Calculated properties

With r²SCAN, we obtain for the Y3CuAl3(010) surface [C2/m] (Y3CuAl3-terminated, with Y3CuAl3 beneath) a work function of 3.61 eV.

With r²SCAN, we obtain for Ca2Au3Al2 [Cmcm] an elastic constant (C11) of 126 GPa, an elastic constant (C12) of 49.0 GPa, an elastic constant (C13) of 64.2 GPa, an elastic constant (C22) of 148 GPa, an elastic constant (C23) of 51.5 GPa and an elastic constant (C33) of 116 GPa.

With PBEsol+DMFT at 600 K with a fixed double counting, we obtain for MnP-type PdSi [Pnma] a magnetic ions' share of the states at the poorer edge of the gap by DMFT, taken as 0 if there is no gap or a wide band sets it of 0.00 %.

With r²SCAN+rVV10, we obtain for C3H9Br2N [P2_1/c] an elastic constant (C46) of 0.5 GPa.

Calculations on Pd(001)/BaO-terminated BaZrO3(001) (cubic perovskite structure) with r²SCAN+rVV10 (remark: this method failed a lab check: a work of adhesion's change between two substrates) yield a work of separation of 1.18 J/m², a work of adhesion (at most twice the metal's surface energy) of 1.18 J/m² and a contact angle of 116 degrees.

Calculations on CrNbC2 [Pmm2] with MACE-MPA-0 (machine-learned potential) yield a lowest optical phonon at the zone centre (negative if imaginary) of 163.5 cm⁻¹.

With r²SCAN, we obtain for SrMgGe [P4/nmm] (absolute temperature 300 K) a lattice thermal conductivity of 4.6 W/(m K), an isotopically pure lattice thermal conductivity of 4.8 W/(m K), a lattice thermal conductivity in 100 nm grains of 3.5 W/(m K), a lattice thermal diffusivity of 3.1 mm²/s, an isochoric heat capacity of 1.50 MJ/(m³ K) and a heat capacity weighted anharmonic linewidth percent of frequency of 1.3.

With HSE06 with spin–orbit coupling, we obtain for ZnIn4P4S [R3m] a undoped conductivity over relaxation time (900 K) of 0.00089 ×10¹⁸ per Ω m s.